DFT-r2SCAN gives B1 CdO a cell volume (8 atoms) of 104.2 Å³. DFT-r2SCAN predicts that TaNbN<sub>2</sub> (P-6m2) has a cell volume of 43.37 Å³, a number of atoms in the cell of 4 and a volume per atom of 10.84 Å³.